With r2SCAN meta-GGA, we obtain for FeRh2Se4 (space group Cm) an elastic constant (C44) of 37.8 GPa, an elastic constant (C55) of 35.3 GPa, an elastic constant (C66) of 42.1 GPa, an elastic constant (C15) of -1.7 GPa, an elastic constant (C25) of 12.2 GPa and an elastic constant (C35) of 10.0 GPa.